Simulation summary

According to r2SCAN+rVV10, Rb2As2Se3S (No. 1) has a mean Bader charge (Rb) of 0.82 e, a mean Bader charge (As) of 0.58 e, a mean Bader charge (Se) of -0.64 e and a mean Bader charge (S) of -0.88 e. At the r2SCAN+rVV10 level, La4GeTeSe2 (No. 10) shows a mean Bader charge (La) of 1.56 e, a mean Bader charge (Ge) of -1.92 e, a mean Bader charge (Te) of -1.39 e and a mean Bader charge (Se) of -1.46 e. At the DFT-r2SCAN level, Hf2Co2Si (Cmmm) shows a mean Bader charge (Hf) of 1.47 e, a mean Bader charge (Co) of -1.15 e and a mean Bader charge (Si) of -0.63 e. At the DFT-r2SCAN level, AuPtTeO6 (No. 15) shows a mean Bader charge (Pt) of 1.66 e, a mean Bader charge (Au) of 1.11 e, a mean Bader charge (Te) of 3.26 e and a mean Bader charge (O) of -1.01 e. At the r2SCAN+rVV10 level, SnBiKS3 (No. 11) shows a mean Bader charge (K) of 0.82 e, a mean Bader charge (Bi) of 1.35 e, a mean Bader charge (Sn) of 0.97 e and a mean Bader charge (S) of -1.05 e. At the DFT-r2SCAN level, Al2IrCo2FeMn2 (No. 115) shows a mean Bader charge (Mn) of 0.56 e, a mean Bader charge (Fe) of -1.06 e, a mean Bader charge (Co) of -0.69 e, a mean Bader charge (Ir) of -2.46 e and a mean Bader charge (Al) of 1.89 e. According to r2SCAN+rVV10, MnAgP2S6 (No. 5) has a mean Bader charge (Ag) of 0.50 e, a mean Bader charge (Mn) of 1.31 e, a mean Bader charge (P) of 1.32 e and a mean Bader charge (S) of -0.74 e. At the r2SCAN+rVV10 level, RaIF (No. 129) shows a mean Bader charge (Ra) of 1.65 e, a mean Bader charge (I) of -0.76 e and a mean Bader charge (F) of -0.88 e.